{"formula": "Ta2CS", "sg": "P63/mmc", "xc": "r2SCAN", "net magnetic moment [μB per atom]": 0.0}
{"formula": "δ-SnAu", "case": "P = 6 GPa", "xc": "r2SCAN", "density of states within about 0.2 eV of the Fermi level [states/eV per atom]": 0.302, "mean Fermi velocity [10⁵ m/s]": 12.09}
{"formula": "AlMgSi", "sg": "Pnma", "xc": "PBE", "density [g/cm³]": 2.46, "energy above competing phases [meV/atom]": 33, "cohesive energy [eV/atom]": 3.21, "states at Fermi level [per eV per atom]": 0.28}
{"formula": "Sn8AgCs6", "sg": "R-3", "xc": "r2SCAN+rVV10", "net magnetic moment [μB per atom]": 0.1}
{"formula": "CoHgAs2O7", "sg": "C2/c", "xc": "PBE+U", "formation energy [eV per atom]": -1.4}
{"formula": "sillenite Bi12PbO20", "xc": "DD-r2SCANH with spin-orbit coupling", "excess of the least direct gap over the band gap by DD-r2SCANH [eV]": 0.00}
{"formula": "NiNbTe2", "sg": "Pmna", "xc": "r2SCAN, from the optical spectrum", "plasma energy of the free electrons [eV]": 1.89}
{"formula": "GaCs2SbF6", "sg": "C2/m", "case": "spin-restricted", "xc": "r2SCAN", "density [g/cm³]": 4.32, "cohesive energy [eV/atom]": 3.88}